an optimally tuned hybrid (PBE-based, with a spin-orbit correction) predicts that tetragonal Br4Cu2Zn (I-42m) has a calculated excess of the least direct gap over the band gap, by the optimally tuned hybrid of 0.00 eV.
an optimally tuned hybrid (PBE-based) predicts that CaNd2Te4 (I-42d) (remark: 4f levels left out) has a calculated excess of the least direct gap over the band gap, by the optimally tuned hybrid of 0.04 eV, a tuned share of exact exchange at short range of 31.6 % and a spread of the Wannier function that it's tuned on of 3.87 Å².
an optimally tuned hybrid (PBE-based, with a spin-orbit correction) predicts that triclinic AgInS5Zn3 (P1) has a calculated excess of the least direct gap over the band gap, by the optimally tuned hybrid of 0.00 eV.
an optimally tuned hybrid (PBE-based, with a spin-orbit correction) predicts that Be2GaPN4 (I-42m) has a calculated excess of the least direct gap over the band gap, by the optimally tuned hybrid of 0.00 eV.